1. CoNiZnO4 in Imma, at a pressure of 10 GPa: PBEsol largest Ni–ligand distance in the first coordination shell 1.987 angstrom, (V − V0)/V0 -4.240 %
2. Rh2Ni3 in Immm, ε_biax = -1.5% in the (100) plane: r2SCAN largest Ni–ligand distance in the first coordination shell 2.639 angstrom, relative change in the (100) interplanar spacing 1.219 %